First-principles data

* KAl2SbO6 (P1): r²SCAN M_tot per f.u. 0.00 Bohr magnetons
* MnSn(OH)6 (R-3): r²SCAN+rVV10 M_tot per f.u. 0.00 Bohr magnetons
* MoAs23Te24Se23Br (P1): r²SCAN+rVV10 M_tot per f.u. 0.00 Bohr magnetons
* ScZn4Ge2 (P-3m1): r²SCAN M_tot per f.u. 0.00 Bohr magnetons
* MgPtSi (P213): r²SCAN M_tot per f.u. 0.00 Bohr magnetons
* FeCoNi (I4mm): r²SCAN M_tot per f.u. 5.27 Bohr magnetons
* MgIn2N2 (R-3m): r²SCAN M_tot per f.u. 0.00 Bohr magnetons
* Sr2HfRuO6 (C2/m): PBEsol (remark: another spin order may be lower) M_tot per f.u. 2.0 Bohr magnetons
* Mg2CdSe3 (Cc): r²SCAN M_tot per f.u. 0.00 Bohr magnetons
* tricobalt tetrasulfide (Co3S4) (Fd-3m): r²SCAN M_tot per f.u. 0.00 Bohr magnetons
* Y3Zr2Sb3 (P63/mcm): r²SCAN+rVV10 M_tot per f.u. 0.00 Bohr magnetons
* BaHo2S4 (Pnma): r²SCAN+rVV10 (remark: 4f moments left out) M_tot per f.u. 0.00 Bohr magnetons
* La12Fe5C15 (P-62m): r²SCAN M_tot per f.u. 0.00 Bohr magnetons
* CaSn4Te5 (I4/mmm): r²SCAN M_tot per f.u. 0.00 Bohr magnetons
* Ti2VAuN (P4/mmm): r²SCAN M_tot per f.u. 0.00 Bohr magnetons
* TlNdP2S7 (P21/c): r²SCAN+rVV10 (remark: 4f moments left out) M_tot per f.u. 0.00 Bohr magnetons
* TiV3W6Hg2 (P4/nmm): r²SCAN M_tot per f.u. 0.00 Bohr magnetons
* Fe2Ga3Al5 (P4/nmm): r²SCAN M_tot per f.u. 0.00 Bohr magnetons
* Sr2DyMoO6 (P21/c): HSE06 (remark: 4f moments left out; the magnetic order is undecided) M_tot per f.u. 1.0 Bohr magnetons
* Cs2LiPO4 (Cmc21): r²SCAN M_tot per f.u. 0.00 Bohr magnetons
* SrZnOTe (P3m1): r²SCAN M_tot per f.u. 0.00 Bohr magnetons
* MnFe2PtB2 (Cmm2): PBE (remark: another spin order may be lower) M_tot per f.u. 5.38 Bohr magnetons
* W5ReSi12 (Cmme): r²SCAN M_tot per f.u. 0.00 Bohr magnetons
* Ba3O2Cl (C2/m): r²SCAN (remark: the magnetic order is undecided) M_tot per f.u. 0.42 Bohr magnetons